Calculated properties

brunogeierite (Fe2GeO4)
functional: rev-vdW-DF2
net moment: 8.00 μB/formula unit